## La3SiCl3 in Pm-3m, no spin
r²SCAN results
G-modulus: 29.8 GPa
E: 75.3 GPa